| compound | symmetry | case | theory | remark | maximum S²σ/τ at 300 K [×10¹⁰ W/(m K² s)] | maximum S²σ/τ at 600 K [×10¹⁰ W/(m K² s)] | maximum S²σ/τ at 900 K [×10¹⁰ W/(m K² s)] |
|---|---|---|---|---|---|---|---|
| BiCdO2Cl | No. 11 | holes in the valence band | r²SCAN with spin–orbit coupling | - | 10 | 25 | 32 |
| CsCa(N3)3·H2O | No. 2 | electron carriers | r²SCAN with spin–orbit coupling | - | 8.5 | 12 | 13 |
| KH3PO3F | P21/c | holes | r²SCAN with spin–orbit coupling | The holes are so heavy that they may hop rather than move in bands, which the calculation assumes | 2.9 | 1.9 | 1.5 |
| La2P3N7 | C2/c | electrons | r²SCAN with spin–orbit coupling | - | 9.1 | 18 | 22 |